Calculated properties

PET-MAD-S 1.6 (machine-learned potential) run on SrHg2 (P6/mmm, No. 191) finished: volume of the conventional unit cell (Z = 1) = 86.06 Å³
r²SCAN+U+rVV10 run on Cs2MnI4 (I-42m, No. 121) finished: volume of the conventional unit cell (14 atoms) = 648.1 Å³
PBEsol run on silicon(IV) oxide (C2221, No. 20) finished: volume of the conventional unit cell = 368.9 Å³, number of atoms in the cell = 24, volume per atom = 15.37 Å³
PBEsol run on KLaTi2O6 (Amm2, No. 38) finished: volume of the conventional unit cell (20 atoms) = 235.9 Å³, volume per atom = 11.79 Å³
r2SCAN run on 6H-perovskite Ba3ZrIr2O9 finished: volume of the conventional unit cell = 418.2 Å³, number of atoms in the cell = 30, volume per atom = 13.94 Å³
PBE run on GaAl (R-3m) finished: volume of the conventional unit cell (hexagonal axes) = 105.8 Å³, number of atoms in the cell = 6, volume per atom = 17.63 Å³
PBEsol+D3(BJ) run on InAlGa2P4 (Pmm2, No. 25) finished: volume of the conventional unit cell (8 atoms) = 169.8 Å³
LDA run on InAlTe2 (C2/m, No. 12) finished: volume of the conventional unit cell = 553.4 Å³, number of formula units Z = 4, volume per atom = 34.59 Å³
GFN1-xTB (tight binding) run on Si3Ge (P-4m2, No. 115) finished: volume of the conventional unit cell = 90.21 Å³, number of formula units Z = 1
HSE06 run on Sr3La3Al3Ti2ReO18 (P1, No. 1) finished: volume of the conventional unit cell (Z = 1) = 343.5 Å³, volume per atom = 11.45 Å³
MACE-MPA-0 (machine-learned potential) run on MgHgZn2S4 (R3m, No. 160) finished: volume of the conventional unit cell (hexagonal axes, 24 atoms) = 542.2 Å³
r²SCAN+U run on CoSc2SnO6 (R3) finished: volume of the conventional unit cell (hexagonal axes) = 347.4 Å³, number of formula units Z = 3
r2SCAN run on In4Si (R-3m, No. 166) finished: volume of the conventional unit cell (hexagonal axes, 15 atoms) = 392.4 Å³, volume per atom = 26.16 Å³
r2SCAN run on ScCu (Pnma) finished: volume of the conventional unit cell = 141.0 Å³, number of atoms in the cell = 8
r2SCAN run on Cd3BeS3Se (P4/mmm, No. 123) finished: volume of the conventional unit cell = 156.6 Å³, number of atoms in the cell = 8, volume per atom = 19.57 Å³
r2SCAN run on Y2Au6Ga (P-3m1, No. 164) finished: volume of the conventional unit cell (9 atoms) = 181.2 Å³